Simulation summary

| compound | symmetry | functional | remark | result |
|---|---|---|---|---|
| CaGa2WTe6 | P-1 | DFT-r2SCAN | - | unit cell volume 2641 Å³; number of atoms in the cell 80; volume per atom 33.01 Å³ |
| Cu2ZnGeTe4 | I-42m | BEEF-vdW | - | unit cell volume 462.1 Å³; number of formula units Z 2 |
| K3SbI | C2/m | r²SCAN+rVV10 | - | unit cell volume (Z = 4) 875.8 Å³ |
| CoAl2 | P-3m1 | DFT-r2SCAN | - | unit cell volume 40.27 Å³; number of formula units Z 1; volume per atom 13.42 Å³ |
| Si2Te5 | C2/m | DFT-PBEsol | doubtful: it relaxed to a cell whose proportions differ from the given one's by over 8% | unit cell volume 415.9 Å³; number of atoms in the cell 14 |
| CaAl2P2 | R-3m | DFT-r2SCAN | - | unit cell volume (hexagonal axes) 320.6 Å³; number of formula units Z 3; volume per atom 21.37 Å³ |
| Ba2PdO3 | Immm | CHGNet 0.3.0 (machine-learned potential) | - | unit cell volume 218.9 Å³; number of formula units Z 2 |
| BaH2TeO2F4 | Pmn21 | DFT-PBEsol | - | unit cell volume (20 atoms) 265.4 Å³ |
| 1T-tungsten disulfide | - | r²SCAN+rVV10 | - | unit cell volume (3 atoms) 54.30 Å³ |
| Co4Ni5Cu | Cm | PET-OMat-S (machine-learned potential) | - | unit cell volume 218.2 Å³; number of formula units Z 2; volume per atom 10.91 Å³ |
| MnTe | Cmc21 | PBEsol+U | - | unit cell volume (8 atoms) 256.9 Å³; volume per atom 32.12 Å³ |
| SrNiSe2 | Cmcm | DFT-r2SCAN | - | unit cell volume 392.2 Å³; number of formula units Z 4 |
| Sc2AlBN4 | Pm | PET-OMat-S (machine-learned potential) | - | unit cell volume 80.89 Å³; number of formula units Z 1 |
| MgAsP | Pna21 | DFT-PBEsol | - | unit cell volume 299.6 Å³; number of formula units Z 4; volume per atom 24.97 Å³ |
| MoW5Ru2C2N2 | C2 | DFT-PBEsol | - | unit cell volume 284.5 Å³; number of formula units Z 2; volume per atom 11.85 Å³ |
| YInGa2N4 | Cm | DFT-PBE | - | unit cell volume 196.5 Å³; number of atoms in the cell 16; volume per atom 12.28 Å³ |
| manganese | R-3m | DFT-HSE06 | - | unit cell volume (hexagonal axes, 9 atoms) 92.09 Å³; volume per atom 10.23 Å³ |
| ZrPtSe4 | P2/m | rVV10 | - | unit cell volume (Z = 1) 144.5 Å³ |
| CuSiTe3 | R-3 | HSE06+D3(BJ) | - | unit cell volume (hexagonal axes, Z = 6) 705.7 Å³ |
| bct tin | I4/mmm | rVV10 | - | unit cell volume (2 atoms) 57.57 Å³; volume per atom 28.79 Å³ |
| cadmium metagermanate perovskite | - | DFT-r2SCAN | - | unit cell volume (20 atoms) 205.4 Å³; volume per atom 10.27 Å³ |
| Ca3NiPd6Pt2 | R-3m | DFT-r2SCAN | - | unit cell volume (hexagonal axes) 643.3 Å³; number of formula units Z 3; volume per atom 17.87 Å³ |
| cadmium metastannate | R-3c | DFT-PBEsol | - | unit cell volume (hexagonal axes) 368.0 Å³; number of formula units Z 6 |
| Ca2Zn3Sn6 | Cmcm | DFT-r2SCAN | - | unit cell volume (44 atoms) 1082 Å³ |
| CuPt7Sn8Te8 | P1 | r²SCAN+rVV10 | - | unit cell volume (Z = 1) 563.3 Å³ |
| Mo2GeB2 | I-4m2 | DFT-r2SCAN | - | unit cell volume (20 atoms) 225.0 Å³ |
| rock salt gallium telluride | Fm-3m | DFT-HSE06 | - | unit cell volume 201.4 Å³; number of formula units Z 4 |
| wurtzite aluminum phosphide | P63mc | DFT-r2SCAN | - | unit cell volume 81.97 Å³; number of atoms in the cell 4 |
| beta-zirconium monosilicide | Cmcm | PET-OMAD-S (machine-learned potential) | - | unit cell volume (Z = 4) 138.3 Å³ |
| CoNiC2 | Pm | PET-OMat-S (machine-learned potential) | - | unit cell volume (4 atoms) 32.38 Å³; volume per atom 8.095 Å³ |
| ordered BaZr0.5Ti0.5O3 | Fm-3m | SevenNet-0 (machine-learned potential) | - | unit cell volume (40 atoms) 567.6 Å³ |
| W3Ag | Pm-3m | MS0 | - | unit cell volume 62.39 Å³; number of formula units Z 1 |